CsNaThCl6 (space group P-31c) by HSE06 => calculated band gap Eg 6.80 eV